DFT results

formula & space group & case & functional & WF [eV] \\
\hline
LaPdSiN & No. 129 & (111)-oriented surface, Si termination above LaN & r²SCAN & 3.21 \\